Simulation summary

GW (G₀W₀@r²SCAN) gives CuS2Sc in P3m1 a VBM quasiparticle weight Z of 0.72 and a QP weight at the CBM of 0.73.
GW (G₀W₀@r²SCAN) predicts that Ag2S in Cmcm has a VBM quasiparticle weight Z of 0.76.
GW (G₀W₀@r²SCAN) gives BaPtIrO6 in P312 a VBM quasiparticle weight Z of 0.69 and a QP weight at the CBM of 0.68.